When 1L MoSi2N4/PtTe is calculated with r2SCAN+rVV10, the unrelaxed separation energy per unit area is 0.301 J m⁻², the out-of-plane spacing between the 2D layer and the electrode is 3.51 angstrom, the contact work function is 4.76 eV and the vacuum-level shift ΔE_vac upon sheet adsorption is -0.175 eV.